Computed values

## RuKRbO$_4$ in P2$_1$/m
DFT (r2SCAN) results
electron effective mass m$_n$* (density of states): 11 m_e
conduction-band effective DOS at 300 K: 9e+20 cm^-3
ΔE to next CB (same spin): 0.00 eV
m*$_{DOS}$,h: 22 m_e
effective DOS N$_v$ (T = 300 K): 2.7e+21 cm^-3
spacing between the uppermost valence band and the next one of like spin: 0.01 eV

## ordered Cd$_{0.2}$Zn$_{0.8}$Te in P3m1
r²SCAN+rVV10 results
electron effective mass m$_n$* (density of states): 0.12 m_e
conduction-band effective DOS at 300 K: 1.1e+18 cm^-3
splitting between the lowest and second-lowest conduction bands: 0.12 eV
valence-band hole effective mass: 0.91 m_e
m*$_{DOS}$,h: 1.3 m_e
effective DOS N$_v$ (T = 300 K): 3.5e+19 cm^-3

## InErTl$_2$I$_6$ in R3
r²SCAN+rVV10 results
electron effective mass m$_n$* (density of states): 4.1 m_e
conduction-band effective DOS at 300 K: 2.1e+20 cm^-3
splitting between the lowest and second-lowest conduction bands: 0.10 eV
valence-band hole effective mass: 0.91 m_e
m*$_{DOS}$,h: 0.94 m_e
effective DOS N$_v$ (T = 300 K): 2.3e+19 cm^-3

## CuAsOSe in P2$_1$
DFT (r2SCAN) results
electron effective mass m$_n$* (density of states): 1.7 m_e
conduction-band effective DOS at 300 K: 5.6e+19 cm^-3
splitting between the lowest and second-lowest conduction bands: 0.15 eV
valence-band hole effective mass: 1.4 m_e
m*$_{DOS}$,h: 2.6 m_e
effective DOS N$_v$ (T = 300 K): 1e+20 cm^-3

## C$_{13}$H$_{15}$FN$_2$O$_2$ in C2/c
r²SCAN+rVV10 results
electron effective mass m$_n$* (density of states): 7.9 m_e
conduction-band effective DOS at 300 K: 5.6e+20 cm^-3
splitting between the lowest and second-lowest conduction bands: 0.31 eV
valence-band hole effective mass: 9.2 m_e
m*$_{DOS}$,h: 6.3 m_e
effective DOS N$_v$ (T = 300 K): 3.9e+20 cm^-3

## C12H9ClMnN8 in P-1
r²SCAN+rVV10 results
electron effective mass m$_n$* (density of states): 7.2 m_e
conduction-band effective DOS at 300 K: 4.8e+20 cm^-3
ΔE to next CB (same spin): 0.05 eV
m*$_{DOS}$,h: 14 m_e
effective DOS N$_v$ (T = 300 K): 1.3e+21 cm^-3
spacing between the uppermost valence band and the next one of like spin: 0.23 eV

## NpBaNa$_2$F$_8$ in I$\bar{4}$m2
DFT (r2SCAN) results
electron effective mass m$_n$* (density of states): 30 m_e
conduction-band effective DOS at 300 K: 4.2e+21 cm^-3
ΔE to next CB (same spin): 0.00 eV
E$_{CBM}$(opposite spin) − E$_{CBM}$: 0.99 eV
m*$_{DOS}$,h: 39 m_e
effective DOS N$_v$ (T = 300 K): 6e+21 cm^-3

## PbBOF$_3$ in P2$_1$/c
r²SCAN+rVV10 results
electron effective mass m$_n$* (density of states): 0.95 m_e
conduction-band effective DOS at 300 K: 2.3e+19 cm^-3
splitting between the lowest and second-lowest conduction bands: 0.11 eV
valence-band hole effective mass: 2.7 m_e
m*$_{DOS}$,h: 4.4 m_e
effective DOS N$_v$ (T = 300 K): 2.3e+20 cm^-3

## VTl$_2$LiCl$_5$ in Cmc2$_1$
r²SCAN+U+rVV10 results
electron effective mass m$_n$* (density of states): 1.8 m_e
conduction-band effective DOS at 300 K: 5.9e+19 cm^-3
ΔE to next CB (same spin): 0.23 eV
E$_{CBM}$(opposite spin) − E$_{CBM}$: 0.00 eV
valence-band hole effective mass: 5.1 m_e
m*$_{DOS}$,h: 3.3 m_e

## HfGaKCl$_6$ in P$\bar{3}$1c
r²SCAN+rVV10 results
electron effective mass m$_n$* (density of states): 2.9 m_e
conduction-band effective DOS at 300 K: 1.3e+20 cm^-3
splitting between the lowest and second-lowest conduction bands: 0.21 eV
valence-band hole effective mass: 0.84 m_e
m*$_{DOS}$,h: 0.82 m_e
effective DOS N$_v$ (T = 300 K): 1.9e+19 cm^-3

## RaLi$_2$GeS$_4$ in I$\bar{4}$2m
DFT (r2SCAN) results
electron effective mass m$_n$* (density of states): 0.48 m_e
conduction-band effective DOS at 300 K: 8.2e+18 cm^-3
splitting between the lowest and second-lowest conduction bands: 2.04 eV
valence-band hole effective mass: 1.3 m_e
m*$_{DOS}$,h: 1.2 m_e
effective DOS N$_v$ (T = 300 K): 3.3e+19 cm^-3

## C10H8N2O4 in P21
r²SCAN+rVV10 results
electron effective mass m$_n$* (density of states): 11 m_e
conduction-band effective DOS at 300 K: 9.3e+20 cm^-3
splitting between the lowest and second-lowest conduction bands: 0.00 eV
valence-band hole effective mass: 12 m_e
m*$_{DOS}$,h: 10 m_e
effective DOS N$_v$ (T = 300 K): 8.5e+20 cm^-3

## Ra2CoNbO6 in I4/mmm
r²SCAN+U results
electron effective mass m$_n$* (density of states): 9.6 m_e
conduction-band effective DOS at 300 K: 7.5e+20 cm^-3
ΔE to next CB (same spin): 0.00 eV
valence-band hole effective mass: 1.2 m_e
m*$_{DOS}$,h: 1.6 m_e
effective DOS N$_v$ (T = 300 K): 5.3e+19 cm^-3

## In$_2$MnNa$_2$O$_6$ in C2/m
r²SCAN+U results
electron effective mass m$_n$* (density of states): 5.9 m_e
conduction-band effective DOS at 300 K: 3.6e+20 cm^-3
ΔE to next CB (same spin): 0.15 eV
valence-band hole effective mass: 4.4 m_e
m*$_{DOS}$,h: 5.8 m_e
effective DOS N$_v$ (T = 300 K): 3.5e+20 cm^-3

## KFe2VCl8 in P-1
r²SCAN+U+rVV10 results
electron effective mass m$_n$* (density of states): 10 m_e
conduction-band effective DOS at 300 K: 8.2e+20 cm^-3
ΔE to next CB (same spin): 1.24 eV
valence-band hole effective mass: 30 m_e
m*$_{DOS}$,h: 12 m_e
effective DOS N$_v$ (T = 300 K): 9.8e+20 cm^-3

## C13H8N4O in P-1
r²SCAN+rVV10 results
electron effective mass m$_n$* (density of states): 3.5 m_e
conduction-band effective DOS at 300 K: 1.7e+20 cm^-3
splitting between the lowest and second-lowest conduction bands: 0.10 eV
valence-band hole effective mass: 7.1 m_e
m*$_{DOS}$,h: 7.8 m_e
effective DOS N$_v$ (T = 300 K): 5.5e+20 cm^-3